MgCu2-type TbAl2 by r2SCAN (remark: 4f moments left out) -> magnetic moment per atom 0.00 μB per atom; vs lab value: saturation moment per atom 2.87 μB
monoclinic BaCaFeF7 (space group No. 13) by r2SCAN+U -> elastic shear modulus 26.1 GPa, elastic modulus (E) 68.9 GPa, Poisson's ratio 0.32, density ρ 4.31 g/cm3, bulk modulus B 63.4 GPa, elastic anisotropy index Aᵁ 0.61
rhombohedral Ca2TlIO6 (space group No. 146) by HSE06 -> min. optical phonon freq. at Γ (imag. as negative) 66.45 cm-1
amorphous Si-Y-Al-O-N (cation ratio Si:Y:Al = 72:23:5, N/(N+O) = 0.43) by r2SCAN (remark: a learned potential made the glass) -> ε(0) 9.79
trigonal MgCdSeS (space group No. 156) by r2SCAN -> refractive index for light polarized perpendicular to the c axis 2.216, n_c 2.203
hexagonal MoSeTe (space group No. 186) by r2SCAN+rVV10 -> E_f -0.50 eV per atom
LaPtSbO6 (space group P312), temperature: 300, mass of: Sb, mass: 180.9 by Boltzmann equation in PET-MAD, on a structure that the potential relaxed and DFT didn't, with Sb's mass set to 180.9 -> direction-averaged lattice thermal conductivity κ_lat at room temperature from the phonon BTE with a machine learning potential and one element's atomic mass altered 6.76 W m-1 K-1, κ_L along the highest-κ_L direction with one element's mass modified (BTE, MLIP, 300 K) 7.62 W m-1 K-1, Boltzmann-transport lattice thermal conductivity κ_l along the poorest-conducting direction at room temperature from a machine-learned force field after mass substitution on one element 5.05 W m-1 K-1, lattice thermal conductivity anisotropy ratio κ_max/κ_min at room temperature (BTE, machine-learned potential, one element's mass changed) 1.51, MLIP-BTE mean phonon thermal conductivity κ_ph at room temperature with no isotopic disorder and the atomic mass of one element replaced 6.78 W m-1 K-1, average fractional linewidth Γ/ω at room temperature from the ML-potential phonon BTE with a fictitious mass for one atomic species 1.09 %
rhombohedral CaCoNi2Ga4 (space group No. 166) by PBEsol -> E_f -0.42 eV per atom
LaScAgAl (space group F-43m) by r2SCAN -> lightness (L*) 72, CIE 1976 a* coordinate 5, CIE b* -6, chroma (C*_ab) 8
monoclinic RbKTl2Cu4Te4 (space group No. 12) by r2SCAN (remark: doubtful) -> electron effective mass m* 0.40 m_0
Hf4MnRu3 (space group P4/mmm) by r2SCAN -> lightness (L*) 77, CIE 1976 a* coordinate 0.00, CIE b* 0.00, chroma (C*_ab) 0.00
KRa2Ni2F9 (space group R3m) by r2SCAN+U -> mean atomic volume 14.9 Å³ per atom